First-principles data

## CaBe5P4 [P63mc]
DFT-r2SCAN results
net magnetic moment per formula unit: 0.00 μB

## lithium chloride [P4$_{2}$/mnm]
PBE0 results
total magnetic moment: 0.00 μB/formula unit

## Co2 Cr1 Li1 O4 [C2/m]
r2SCAN+U results
total magnetic moment per formula unit: 9.00 μB

## Sb1 Y1 Zr1 [I4/mmm]
DFT-r2SCAN results
remark: the magnetic order is undecided
net moment per formula unit: 0.38 μB

## calcium nitride chloride [R-3m]
DFT-r2SCAN results
net magnetic moment per formula unit: 0.00 μB

## Au1 Ni4 Sr1 [P-6m2]
DFT-r2SCAN results
remark: another spin order may be lower
total magnetic moment per formula unit: 1.97 μB

## Ag1 Ba1 Na1 Se4 V1 [I-4]
DFT-HSE06 results
remark: another spin order may be lower
net moment: 1.00 μB/formula unit

## Al2 Ba1 Be2 Hf1 O8 [P-3]
DFT-HSE06 results
magnetic moment: 0.00 μB/formula unit

## KHgBO3 [P21/m]
DFT-r2SCAN results
total spin moment: 0.00 μB per formula unit

## C1 Ni2 Ta4 [Fd-3m]
DFT-r2SCAN results
net magnetic moment: 0.00 μB/formula unit

## Hf2 O8 Ti1 V1 [Imm2]
DFT-HSE06 results
remark: another spin order may be lower
magnetic moment per formula unit: 1.00 μB

## K1 Te3 V2 [P2$_{1}$/m]
r2SCAN+rVV10 results
remark: the magnetic order is undecided
magnetic moment: 5.00 μB/formula unit

## 2H-niobium ditelluride [P6$_{3}$/mmc]
r2SCAN+rVV10 results
remark: the magnetic order is undecided
magnetic moment: 0.00 μB/formula unit

## Al10 Rh3 Si4 Sr2 [I4/mmm]
DFT-r2SCAN results
total spin moment per formula unit: 0.00 μB

## cubic double perovskite cesium silver indium bromide
r2SCAN+rVV10 results
net magnetic moment: 0.00 μB/formula unit

## Re1 Si4 V11 [P-4m2]
DFT-r2SCAN results
magnetic moment: 0.00 μB/formula unit